Calculated properties

HfPb2SiO8 (space group I-4m2) was studied in DFT-r2SCAN, where its cell volume V equals 308.5 Å³ and its number of atoms in the cell equals 24. quartz-type germanium dioxide was studied in MACE-MPA-0+D3(BJ) (machine-learned potential), where its cell volume V equals 123.9 Å³ and its number of atoms in the cell equals 9. Within EAM (force field), TaW7 (space group Cmmm) is found to have a cell volume V (Z = 2) of 257.0 Å³ and a volume per atom of 16.06 Å³. Within r²SCAN+rVV10, L12 VPt₃ is found to have a cell volume V of 58.60 Å³ and a number of formula units Z of 1. Hf₂Au₃Zn (space group P4mm) was studied in DFT-PBEsol, where its cell volume V equals 106.1 Å³ and its number of formula units Z equals 1. TiVMoGa₄ (space group I-4m2) was studied in DFT-r2SCAN, where its cell volume V equals 212.1 Å³, its number of formula units Z equals 2 and its volume per atom equals 15.15 Å³. Within DFT-r2SCAN, Sc₂Au₃Ga₅ (space group Cmc2₁) is found to have a cell volume V (40 atoms) of 714.4 Å³. GeSi3O8 (space group C2) was studied in DFT-PBEsol, where its cell volume V equals 354.6 Å³ and its number of formula units Z equals 2. Within DFT (LDA), MgCu₂SnTe₄ (space group I-42m) is found to have a cell volume V (Z = 2) of 467.5 Å³. Within MACE-MPA-0 (machine-learned potential), MgO2 (space group Immm) is found to have a cell volume V of 59.69 Å³ and a number of formula units Z of 2. Within DFT-r2SCAN, Yb₂RhCu₃ (space group R-3m) is found to have a cell volume V (hexagonal axes, 18 atoms) of 293.9 Å³ and a volume per atom of 16.33 Å³. GeIBr (space group Pnma) was studied in DFT-r2SCAN, where its cell volume V equals 414.1 Å³ and its number of atoms in the cell equals 12. K₃La₃S₃Te₂Se (space group Cm) was studied in BEEF-vdW, where its cell volume V (Z = 2) equals 809.0 Å³ and its volume per atom equals 33.71 Å³. MgGeAs2O8 (space group C2/m) was studied in MACE-MPA-0+D3(BJ) (machine-learned potential), where its cell volume V equals 276.8 Å³ and its number of atoms in the cell equals 24. Within DFT-PBEsol, Mo₃NbCN₃ (space group Amm2) is found to have a cell volume V (16 atoms) of 162.2 Å³. B₂NP (space group P-4m2) was studied in DFT-r2SCAN, where its cell volume V (Z = 1) equals 34.83 Å³. Within DFT-PBEsol, Hg₂InAlBr₄ (space group Cm) is found to have a cell volume V of 516.2 Å³ and a number of formula units Z of 2. AuInS₂ (space group R-3m) was studied in r²SCAN+rVV10, where its cell volume V (hexagonal axes, Z = 3) equals 281.6 Å³. SrCoIrAs₂ (space group I-4m2) was studied in DFT-r2SCAN, where its cell volume V (Z = 2) equals 195.1 Å³. Within OFR2, neptunium nitride (NpN) (space group Fm-3m) is found to have a cell volume V of 111.7 Å³ and a number of formula units Z of 4. Within DFT-PBEsol, WTaCo₆ (space group P-6m2) (remark: doubtful) is found to have a cell volume V of 90.48 Å³, a number of formula units Z of 1 and a volume per atom of 11.31 Å³. NbMoS3Se (space group P3m1) was studied in PBE+D3(BJ), where its cell volume V equals 111.0 Å³, its number of atoms in the cell equals 6 and its volume per atom equals 18.49 Å³. Ag₂ZnSiO₄ (space group Pc) was studied in DFT-r2SCAN, where its cell volume V (Z = 2) equals 207.7 Å³ and its volume per atom equals 12.98 Å³. Within DFT-r2SCAN, Y2FeRu (space group I4/mmm) is found to have a cell volume V of 164.3 Å³ and a number of atoms in the cell of 8.